{"compound": "Sr₃TiNb₂O₉", "space_group": "P3̄m1, trigonal", "method": "HSE06 hybrid DFT", "calculated E_g [eV]": 0.00}
{"compound": "TmB₂C₂", "space_group": "P4/mbm, tetragonal", "method": "r2SCAN meta-GGA", "EFG V_zz (B) [×10²¹ V/m²]": 1.38, "asymmetry parameter of the electric field gradient at B": 0.24, "absolute value of eQV_zz/h at the boron nucleus [MHz]": 1.35, "frequency of the uppermost B NQR line [MHz]": 0.683, "EFG V_zz (C) [×10²¹ V/m²]": 1.76, "asymmetry parameter of the electric field gradient at C": 0.20}
{"compound": "CrTe2I", "space_group": "C2/m", "system": "sheet, 2 layers", "method": "rVV10", "energy of cleavage [J/m^2]": 0.39}
{"compound": "La₄OsRhFe₂Si₈", "space_group": "Cm, monoclinic", "system": "+0.5% (001) biaxial strain", "method": "PET-OMat-S (machine-learned potential)", "energy difference ΔE with respect to the unstrained lattice [meV per atom]": 0.628, "half-trace of the in-plane stress tensor (compression negative) [GPa]": 1.071}
{"compound": "AgZn₂InS₄", "space_group": "I4̄2m, tetragonal", "system": "Mg-on-In substitution, Δμ at the growth limit of lowest defect ΔH_f", "method": "r2SCAN with HSE06 band edges", "remark": "further charges may be stable", "defect formation enthalpy with the Fermi energy at midgap [eV]": 0.29}
{"compound": "Nd2SnS5", "space_group": "Pbam", "method": "r2SCAN meta-GGA", "⟨q_Bader⟩(Nd) [e]": 1.97, "⟨q_Bader⟩(Sn) [e]": 1.69, "⟨q_Bader⟩(S) [e]": -1.13}
{"compound": "K4OsO4", "space_group": "C2/m", "method": "r2SCAN shifted to the HSE06 gap", "calculated absorption edge offset above E_g [eV]": 0.10, "direct absorption onset at α = 10 μm⁻¹ [eV]": 4.42, "α at 589 nm (direct transitions only) [per μm]": 0.00, "photovoltaic efficiency limit of a 0.5 μm film from direct optical transitions [%]": 4.9}
{"compound": "Cs₂NaLiMn₂Te₄", "space_group": "C222, orthorhombic", "method": "PBEsol+SOC", "remark": "not the ground state", "maximum local spin moment [Bohr magnetons]": 4.272, "magnitude of the largest atomic orbital magnetic moment [Bohr magnetons]": 0.037}
{"compound": "Co₃Ni", "space_group": "P6̄m2, hexagonal", "method": "r2SCAN meta-GGA", "cobalt 3d density of states at the Fermi energy per eV per cobalt atom": 0.64, "nickel 3d density of states at the Fermi energy per eV per nickel atom": 0.65}
{"compound": "Ti₂Se₉", "space_group": "P1̄, triclinic", "method": "r2SCAN+rVV10", "electron DOS effective mass [m_0]": 2.5, "effective conduction band density of states (300 K) [cm^-3]": 1e+20, "energy separation between the two lowest conduction bands [eV]": 0.38, "effective mass of a hole (m*_h) [m_0]": 1.9, "density-of-states mass m_d* for holes [m_0]": 3.5, "effective density of states at the valence band edge at 300 K [cm^-3]": 1.6e+20}
{"compound": "TiFePtZn", "space_group": "F-43m", "method": "r2SCAN meta-GGA", "SOC-corrected cohesive energy [eV per atom]": 4.45}
{"compound": "Fe2ZnAl", "space_group": "Cmmm", "method": "r2SCAN meta-GGA", "enthalpy of formation [eV per atom]": -0.12}
{"compound": "Mg₂Ni₆N", "space_group": "Fm3̄m, cubic", "method": "r2SCAN meta-GGA", "absorption cross section per particle volume (C_abs/V) for a small sphere immersed in water, 400 to 700 nm [μm²/μm³]": 19, "absorption cross section per particle volume (C_abs/V) for a small sphere immersed in water, 700 to 1350 nm [μm²/μm³]": 6.8}
{"compound": "CuAlTe₂ (copper aluminium ditelluride)", "space_group": "Pm, monoclinic", "system": "(0 0 1) surface, terminated by Te over CuAl, from the bulk band edges", "method": "HSE06 hybrid DFT", "surface IP [eV]": 4.89}
{"compound": "CaPt2Si", "space_group": "P6222", "method": "r2SCAN meta-GGA", "maximum ρλ over the transport axes [×10⁻¹⁶ Ω m²]": 33.4}
{"compound": "ScOCl (scandium oxide chloride)", "space_group": "Pmmn, orthorhombic", "method": "r2SCAN+rVV10", "F_vib including zero-point energy at 50 K [meV per atom]": 56, "F_vib including zero-point energy at 100 K [meV per atom]": 54, "F_vib including zero-point energy at 200 K [meV per atom]": 42, "F_vib including zero-point energy at 298 K [meV per atom]": 23, "F_vib including zero-point energy at 600 K [meV per atom]": -75, "F_vib including zero-point energy at 1000 K [meV per atom]": -262}
{"compound": "I41/amd NbBO4(110) on Cmcm TlI(010)", "method": "r2SCAN+rVV10", "work per unit area to separate the interface into two free surfaces [J/m^2]": 0.230, "shortest distance across the interface [Å]": 3.17, "interfacial dipole shift [eV]": 0.226}
{"compound": "YAu₂Ge₂", "space_group": "I4/mmm, tetragonal", "method": "r2SCAN meta-GGA", "Fermi-level DOS including spin-orbit effects [per eV per atom]": 0.24}
{"compound": "hcp hafnium metal", "space_group": "P6₃/mmc, hexagonal", "system": "(101̄2) surface", "method": "r2SCAN+rVV10", "specific surface energy [J/m^2]": 2.35}
{"compound": "Ba₆Bi₂SbP", "space_group": "P2₁/c, monoclinic", "method": "r2SCAN+rVV10", "average electron effective mass [m_0]": 0.23}
{"compound": "Cs3KNa2As2", "space_group": "P3m1", "method": "HSE06 hybrid DFT", "calculated E_g [eV]": 0.87}
{"compound": "BaCaSb4", "space_group": "Pm", "method": "r2SCAN+rVV10", "optical reflectivity R at 450 nm [%]": 52, "optical reflectivity R at 550 nm [%]": 49, "optical reflectivity R at 633 nm [%]": 45, "optical reflectivity R at 650 nm [%]": 45}
{"compound": "In₄GaPSb₄", "space_group": "R3m, rhombohedral", "method": "PET-OMAD-S (machine-learned potential)", "V/N [Å³ per atom]": 31.4}
{"compound": "TmScIn", "space_group": "P6₃/mmc, hexagonal", "method": "r2SCAN meta-GGA", "incompressibility [GPa]": 66}
{"compound": "NSe₂", "space_group": "P1, triclinic", "method": "r2SCAN and r2SCAN+rVV10", "largest electro-optic tensor element r_ij [pm/V]": 12.0, "largest EO figure of merit n³r [pm/V]": 188, "maximum n³r/ε with ε along the applied field [pm/V]": 31.7}
{"compound": "Cs3Ce3MnS8", "space_group": "R-3m", "method": "r2SCAN+rVV10", "N(E_F) [per eV per atom]": 0.93}
{"compound": "YTi₂Ru₃", "space_group": "P4/mmm, tetragonal", "method": "r2SCAN meta-GGA", "V/N [Å³ per atom]": 16.0}
{"compound": "ZnInGaSnN₄", "space_group": "Aem2, orthorhombic", "system": "Cm chemical order, 100% hetero-pairs", "method": "PET-OMat-S (machine-learned potential)", "enthalpy of formation [eV per atom]": -0.11}
{"compound": "CaYCr₂O₈", "space_group": "F222, orthorhombic", "method": "r2SCAN+U", "distance to the convex hull [meV per atom]": 21, "ρ_calc [g cm⁻³]": 3.76}
{"compound": "PbSnO3", "space_group": "Pnma", "method": "r2SCAN meta-GGA", "enthalpy of formation [eV per atom]": -1.58}
{"compound": "UCo₆Ge₆", "space_group": "P6/mmm, hexagonal", "method": "r2SCAN meta-GGA", "Re(ε) at 633 nm": 5.4, "imaginary part of the dielectric function at 633 nm": 17}
{"compound": "Fm-3m TiN(100) on Fm-3m PbSe(100)", "method": "r2SCAN+rVV10", "shortest distance across the interface [Å]": 2.87}